First-principles data

ScIr2B2 in I4/mmm | r²SCAN | K_0: 227 GPa
Sc6In2O in Fm-3m | r²SCAN | K_0: 82 GPa